Ca3Zn8In3 in No. 71 by r²SCAN → C44 33.2 GPa, C55 28.5 GPa, C66 39.9 GPa
Hf3Pd2Al4 in C2/m by r²SCAN → C11 247 GPa, C12 85.1 GPa, C13 87.2 GPa, C22 252 GPa, C23 96.2 GPa, C33 218 GPa